the Bethe-Salpeter equation (on r2SCAN's bands) predicts that YAsBr6 (R3) has a Bethe-Salpeter binding energy E_b of the first singlet exciton of 0.777 eV, an energy of the first bright exciton relative to the lowest singlet exciton of 0.000 meV, a total oscillator strength density of the lowest-lying bright exciton of 4.88 per nm³, an oscillator strength f of the lowest-energy bright exciton, maximized over light polarization of 7.3 per nm³ and an energy of the lowest singlet exciton relative to the lowest triplet of 794.5 meV.